PET-OMat-S (machine-learned potential) run on As₂B₅P₃ (space group Imm2) finished: shear modulus (VRH average) = 134.8 GPa, aggregate Young's modulus Y (VRH) = 305.8 GPa, Poisson's ratio (Hill) = 0.135, Vickers hardness H_V from an empirical formula = 20.35 GPa
SevenNet-l3i5 (machine-learned potential) run on AlIn₂NP₂ (space group Imm2) finished: shear modulus (VRH average) = 29.79 GPa, aggregate Young's modulus Y (VRH) = 79.77 GPa, Poisson's ratio (Hill) = 0.339, Vickers hardness H_V from an empirical formula = 4.498 GPa, longitudinal sound velocity v_l (polycrystalline) = 5.152 km/s, transverse wave speed c_T in a polycrystalline solid = 2.544 km/s
PET-OMAD-S (machine-learned potential) run on MoN₂Nb (space group P6̄m2) finished: shear modulus (VRH average) = 198.8 GPa, aggregate Young's modulus Y (VRH) = 496.3 GPa, single-crystal elastic constant C11 = 510.5 GPa, single-crystal elastic constant C12 = 211.8 GPa, single-crystal elastic constant C13 = 205.0 GPa, single-crystal elastic constant C33 = 720.9 GPa
PET-OMAD-S (machine-learned potential) run on ordered Mg₀.₅Zn₀.₅Ag (space group Fm3̄m) finished: shear modulus (VRH average) = 24.98 GPa, aggregate Young's modulus Y (VRH) = 68.31 GPa, single-crystal elastic constant C11 = 94.32 GPa, single-crystal elastic constant C12 = 81.58 GPa, single-crystal elastic constant C44 = 56.32 GPa, Poisson's ratio (Hill) = 0.367